Calculated properties

BaCoCu2 (space group No. 166) / r2SCAN / elastic constant C12 40.15 GPa / elastic constant C13 24.13 GPa / elastic constant C33 93.47 GPa / elastic constant C44 7.20 GPa / largest spin moment on one atom 2.038 μB / Poisson's ratio (Hill average) 0.338